Simulation summary

- ordered CaS₀.₂₅Se₀.₇₅ in Cmmm, -1.2% biaxial strain in the (001) plane: DD-RSH-CAM theoretical minimum direct band gap 3.593 eV
- wurtzite-derived BeSiN₂: DD-PBE0 theoretical minimum direct band gap 7.307 eV
- RuIn₃ in P4₂/mnm, +1.6% uniaxial strain along [110]: hybrid DFT (HSE06) theoretical minimum direct band gap 1.047 eV
- PtN₂O₂ in R3̄m, at 1 GPa: r2SCAN+D3(BJ) theoretical minimum direct band gap 2.666 eV